Computed values

r2SCAN meta-GGA gives La$_5$AgS$_8$ (space group I$\bar{4}$, No. 82) a hole eff. mass (ab plane) of 0.87 m_0 and an effective mass of holes in the c direction of 33 m_0.
r2SCAN+U predicts that Fe3(PO4)2(OH)3 (space group Pbcn) has an effective mass of holes in the c direction of 5.3 m_0, a hole effective mass along the a axis of 30 m_0 and a hole effective mass along the b axis of 35 m_0.
r2SCAN+rVV10 gives PaOCl (space group C2/m, No. 12) a hole effective mass along the a axis of 7.7 m_0 and a hole effective mass along the b axis of 21 m_0.
r2SCAN+U predicts that CaCoTeO$_5$ (space group C2/c, No. 15) has an effective mass of holes at 9° to the bc-plane normal of 14 m_0 and a hole effective mass along the b axis of 23 m_0.
r2SCAN+rVV10 gives C$_{14}$H$_{13}$N$_3$O$_3$ (space group Cc, No. 9) a hole mass along an axis tilted 25° from [101] of 5.4 m_0, a hole effective mass along the b axis of 11 m_0 and a hole mass along an axis tilted 13° from [10$\bar{1}$] of 38 m_0.
r2SCAN meta-GGA predicts that BaInF₅ (space group C2/c, No. 15) has an effective mass of holes normal to the (100) plane of 0.82 m_0, an effective mass of holes in the c direction of 8.7 m_0 and a hole effective mass along the b axis of 19 m_0.
r2SCAN meta-GGA gives CaBi2F8 (space group C2/m) a hole effective mass at 11 degrees from the crystallographic a direction of 1.4 m_0, a hole effective mass along the b axis of 2.2 m_0 and a hole eff. mass (11° from ab-plane normal) of 4.7 m_0.
r2SCAN meta-GGA gives Na$_4$Pd(PO$_4$)$_2$ (space group C2/m, No. 12) a hole eff. mass (20° from ab-plane normal) of 37 m_0.